r2SCAN+rVV10 run on As1 Au1 Se1 [Pca2_1] finished: zz component of the As electric-field-gradient tensor in its principal axis system = 17.2 ×10²¹ V/m², EFG asymmetry parameter η at the As site = 0.53, absolute value of the nuclear quadrupole coupling constant of arsenic = 130 MHz, highest nuclear quadrupole resonance frequency of arsenic = 67.8 MHz, zz component of the Se electric-field-gradient tensor in its principal axis system = -18.1 ×10²¹ V/m², EFG asymmetry parameter η at the Se site = 0.85
r²SCAN run on VO(AsO4) [Pna21] finished: zz component of the V electric-field-gradient tensor in its principal axis system = -4.02 ×10²¹ V/m², EFG asymmetry parameter η at the V site = 0.79, absolute value of the nuclear quadrupole coupling constant of vanadium = 5.06 MHz, highest nuclear quadrupole resonance frequency of vanadium = 1.01 MHz, zz component of the As electric-field-gradient tensor in its principal axis system = -6.61 ×10²¹ V/m², EFG asymmetry parameter η at the As site = 0.75